First-principles data

r²SCAN with HSE06 band edges predicts that O vacancy in NaBa3TaO6 (R-3c) (in the growth that favours it most) (remark: further charges may be stable) has a midgap formation energy of -1.02 eV.
HSE06+SOC predicts that holes in Ag2GeS3 (Imm2) has a thermopower S with 1e+18 carriers/cm³ at 300 K of 562 μV K⁻¹, a thermopower S with 1e+19 carriers/cm³ at 300 K of 365 μV K⁻¹, a thermopower S with 1e+20 carriers/cm³ at 300 K of 177 μV K⁻¹ and a thermopower S with 1e+21 carriers/cm³ at 300 K of 33 μV K⁻¹.
r²SCAN gives Au2SiS3 (Cmc21) a wavenumber of the lowest-lying optical phonon at the Brillouin zone centre (negative if imaginary) of 34.49 cm^-1.
r²SCAN+rVV10 with HSE06 band edges gives orthorhombic Ca2Ga2O5(110) grown on cubic Si(100) a barrier height for holes going from Ca2Ga2O5 to Si of -2.42 eV and a barrier height for electrons going from Si to Ca2Ga2O5 of 0.472 eV.